DFT results

Ga4S4TeSe (Imm2)
functional: PET-OMAD-S+D3(BJ) (machine-learned potential)
mean lattice thermal conductivity at 300 K: 1.920 W/(m K)
mean lattice thermal conductivity at 300 K with a single isotope of each element: 1.941 W/(m K)

MnAl2Ge (P63/mmc), same cell size and shape as MnAl2Si
functional: DFT (PBEsol)
mean distance to the nearest neighbour: 2.444 Å
mean distance from the Ge site to its 3 nearest neighbours: 2.292 Å

C12H14AgF6N6P (C2/c)
functional: r2SCAN+rVV10
energy above hull: 222 meV/atom
cohesive energy: 4.68 eV/atom
density: 2.21 g/cm³

SrPd6Si4 (P-6m2)
functional: DFT (r2SCAN)
lattice constant a: 7.067 Å
lattice constant c: 4.000 Å

amorphous Zr20.8Hf12.5Al4.5O39.8N22.4
functional: r2SCAN+rVV10
remark: a learned potential made the glass
density: 6.746 g/cm³
Young's modulus: 148.286 GPa
mean coordination of the cations: 5.787
mean bond length: 2.110 Å
formation energy: -2.853 eV/atom

γ-TiCu
functional: DFT (r2SCAN)
plasma energy: 4.3 eV
root mean square Fermi speed: 0.41 ×10⁶ m/s
coupling weighted logarithmic mean phonon energy: 20 meV
coupling weighted root mean square phonon energy: 24 meV
lambda times mean square phonon energy: 180 meV²
phonon energy below which half of lambda lies: 22 meV

chalcopyrite AGSe (I-42d), V_{Ag} center
functional: r2SCAN+rVV10 with HSE06 band edges
transition level above valence band (0/-1): 0.05 eV
transition level below conduction band (0/-1): 1.39 eV

Sr2FeMoO6 (P21/c)
functional: r2SCAN+U
mean Bader charge (Sr): 1.63 e
mean Bader charge (Fe): 1.91 e
mean Bader charge (Mo): 2.65 e
mean Bader charge (O): -1.30 e

Na2Ga2SeTe3 (C2)
functional: DFT (r2SCAN)
electron effective mass: 0.24 m_e

PtSbSe (P213)
functional: DFT (r2SCAN)
superconducting temperature at other mu star (0.10): 1.5 K
superconducting temperature at other mu star (0.16): 0.44 K

tantalum (Im-3m)
functional: DFT (r2SCAN)
rms displacement along one axis at 0 K (Ta): 0.030 Å

TiCrMnIr (F-43m)
functional: DFT (r2SCAN)
absorption of a small sphere in water (400 to 700 nm): 9.7 μm²/μm³
absorption of a small sphere in water (700 to 1350 nm): 2.6 μm²/μm³

TaRuB (Pbam)
functional: DFT (r2SCAN)
states at the Fermi level: 0.51 per eV per atom

CrSb(PO4)2 (P21/m)
functional: hybrid DFT (HSE06)
sizes of the largest moments within atomic spheres (Cr): 2.43 μB

YZnAsO (R-3m), at 600 K
functional: DFT (r2SCAN)
lattice thermal conductivity within one 100 nm grain (a): 2.3 W/(m K)
lattice thermal conductivity within one 100 nm grain (b): 2.3 W/(m K)
lattice thermal conductivity within one 100 nm grain (c): 1.4 W/(m K)

ThHg2Cd (Fm-3m)
functional: DFT (r2SCAN)
plasma frequency: 4.72 eV
rms Fermi velocity: 7.47 ×10⁵ m/s
resistivity times mean free path: 17.3 ×10⁻¹⁶ Ω m²

Fe2CoSi (Pmmm)
functional: DFT (r2SCAN)
site moments (Co): 1.25 μB
site moments (Si): -0.10 μB

InZrSbO6 (P21)
functional: r2SCAN+rVV10
calculated least direct gap: 3.79 eV

La2RuRh3P4 (P-4m2)
functional: DFT (r2SCAN)
permittivity at 633 nm (ε1): 5.0
permittivity at 633 nm (ε2): 16

ZrRhPdSn (F-43m)
functional: DFT (r2SCAN)
colour CIELAB (L*): 74
colour CIELAB (a*): -3
colour CIELAB (b*): 1
colour CIELAB (C*): 3

SrGaAs (P3m1)
functional: PBEsol on HSE06 bands+SOC
electron mobility at 300 K (mean over directions): 80.48 cm²/(V s)
electron mobility at 300 K (in the basal plane): 103.7 cm²/(V s)
electron mobility at 300 K (along c): 34.07 cm²/(V s)
hole mobility at 300 K (mean over directions): 263.1 cm²/(V s)
hole mobility at 300 K (in the basal plane): 282.3 cm²/(V s)
hole mobility at 300 K (along c): 224.9 cm²/(V s)

RbKAuSb (P21/m), neutral V_{K} center, 32-atom host supercell, chemical potentials taken from the elemental phases
functional: DFT-LDA
remark: doubtful: it includes the strain energy of another functional's geometry
formation energy: 1.7 eV

Ba6Mn5O15 (R32)
functional: hybrid DFT (HSE06)
calculated band gap: 2.8 eV

AuCl3 (P21/c), at 2 GPa
functional: evGW0@PBEsol
remark: doubtful: the result may have an error that comes from the set-up or the analysis
calculated smallest direct gap: 2.936 eV

ScGaO3 (R-3c)
functional: WC
hole mass (harmonic mean over directions): 1.020 m_e

Tl2Cu2SnS4 (Ibam), on the r2SCAN structure
functional: DD-r2SCANH
calculated least direct gap: 1.51 eV

AmV2O5 (Pmmn)
functional: r2SCAN+U
volume: 13 Å³/atom

indium gallium zinc oxide (R3m), Sb_{In} center, in the growth regime where the defect forms most readily
functional: r2SCAN with HSE06 band edges
remark: further charges may be stable
formation energy with Fermi level at valence band top (charge +2): -4.60 eV

Sc2Pt2In3Al (Cm)
functional: DFT (r2SCAN)
nearest neighbours (Pt–Al): 2.51 Å
nearest neighbours (Pt–In): 2.71 Å
nearest neighbours (Sc–Pt): 2.77 Å

Ca3MgCu2 (P4/mmm), (100) in-plane biaxial strain of +1%
functional: hybrid DFT (HSE06)
remark: without LO-TO splitting
highest zone-center phonon: 191 cm-1

Sc4Co3Al16 (P4/mmm)
functional: DFT (r2SCAN)
volume: 16 Å³/atom

Ba4Sr (I4/m)
functional: DFT (r2SCAN)
resistivity times mean free path along worst axis: 58.6 ×10⁻¹⁶ Ω m²
spin polarisation of current: 35 %